Task: estimate the r2SCAN meta-GGA result for Ir3Ga2B in Pmm2.
Answer: absolute value of eQV_zz/h at the boron nucleus 0.366 MHz and highest B NQR frequency 0.210 MHz

Q: What does r2SCAN+rVV10 give for NaSrInBr4 in Imma?
A: The absolute value of eQV_zz/h at the strontium nucleus is 39.5 MHz, the highest Sr NQR frequency is 6.08 MHz, the EFG tensor eigenvalue V_zz for In is -3.86 ×10²¹ V/m², the In-site field-gradient asymmetry parameter is 0.04, the absolute value of eQV_zz/h at the indium nucleus is 72.0 MHz and the highest In NQR frequency is 12.0 MHz.

Task: estimate the r2SCAN+rVV10 result for BaCrC in P4/nmm.
Answer: absolute value of eQV_zz/h at the chromium nucleus 32.7 MHz, highest Cr NQR frequency 16.4 MHz, EFG tensor eigenvalue V_zz for C 2.16 ×10²¹ V/m² and C-site field-gradient asymmetry parameter 0.00

Q: What does r2SCAN+rVV10 give for Na2BaSnTe4 in I-42m?
A: The absolute value of eQV_zz/h at the barium nucleus is 21.1 MHz, the highest Ba NQR frequency is 10.6 MHz, the EFG tensor eigenvalue V_zz for Sn is 1.54 ×10²¹ V/m², the Sn-site field-gradient asymmetry parameter is 0.00, the EFG tensor eigenvalue V_zz for Te is 50.9 ×10²¹ V/m² and the Te-site field-gradient asymmetry parameter is 0.12.